Calculated properties

| formula | space group | theory | unit cell volume (Z = 2) [Å³] |
|---|---|---|---|
| La2Y2In2O | I4/mmm, no. 139 | PBEsol | 369.0 |